- Mg4Pd2Ag (space group R-3m): r²SCAN Pd 4d contribution to N(EF) in states per eV per Pd atom 0.11, Ag 4d contribution to N(EF) in states per eV per Ag atom 0.028
- Co6NiTi2Si2 (space group P3m1): HSE N(E) within ~0.4 eV of EF 0.493 states/eV per atom